According to PBEsol, quasi-harmonic to first order, at constant pressure, with the electrons' part, if any, Pr3Mg2Au3Pb [Amm2] has a heat capacity at constant pressure at 300 K by PBEsol of 227.7 J/(mol K).
According to PET-OMAD-S (machine-learned potential), TlSbTe₂ [R3̄m, rhombohedral] has a lowest optical phonon at the zone centre (negative if imaginary) of 52.56 cm⁻¹, a mean linear thermal expansion coefficient at 300 K of 25.59 10⁻⁶/K, a mean Grüneisen parameter at 300 K of 1.974, a heat capacity at constant pressure at 300 K of 103.00 J/(mol K) and an entropy at 298.15 K of 211.64 J/(mol K).
At the r2SCAN+rVV10, harmonic, at constant volume level, arsenolite (As₄O₆) shows a harmonic heat capacity at 298 K by r2SCAN of 189 J/(mol K). When it is measured, the heat capacity is 95.65 J/(mol K) for As2O3 (arsenolite, 298 K).
According to r2SCAN+rVV10, harmonic, La3SnC [Pm-3m] has a ratio of the lowest phonon gap's upper edge to its lower (1 if there is no gap) by r2SCAN of 1.15, a zero-point energy by r2SCAN of 23.8 meV per atom and a vibrational entropy at 298 K by r2SCAN of 215.0 J/(mol K).